## ReFeAs (P-62m)
r²SCAN results
remark: another spin order may be lower
total spin moment: 0.86 μB per formula unit

## Mn2HfTiO6 (R3)
GGA-PBEsol results
total spin moment: 0.00 μB per formula unit

## MoO2 (I4_1/amd)
SCAN results
total spin moment: 2.00 μB per formula unit

## Sr2MnGaO6 (Fm-3m)
r²SCAN results
total spin moment: 3.91 μB per formula unit